First-principles data

| formula | space group | case | method | result |
|---|---|---|---|---|
| Er₂B₂O₅Cl₂ | Pbam, orthorhombic | - | r²SCAN | 50 K vibrational entropy 34 J/(mol K); 100 K vibrational entropy 90 J/(mol K); 200 K vibrational entropy 184 J/(mol K); 298 K vibrational entropy 254 J/(mol K); 600 K vibrational entropy 406 J/(mol K); 1000 K vibrational entropy 534 J/(mol K) |
| TiTe | I4₁md, tetragonal | on the lattice of HfTe | PBEsol+DMFT | Sommerfeld coefficient γ 1.146 mJ/(mol K²) |